orthorhombic ZnCdGeO<sub>4</sub> (Imma, No. 74) by LDA → volume of the conventional unit cell (Z = 4) 319.3 Å³
InZrI6 (C2) by r²SCAN+rVV10 → volume of the conventional unit cell (Z = 2) 642.4 Å³
tetragonal AlMgGa<sub>4</sub>Ni<sub>6</sub> (I4/mmm, No. 139) by PBEsol → volume of the conventional unit cell 290.3 Å³, number of formula units Z 2
Ra2BiFeO6 (Fm-3m) by r²SCAN+U → volume of the conventional unit cell 586.8 Å³, number of formula units Z 4, volume per atom 14.67 Å³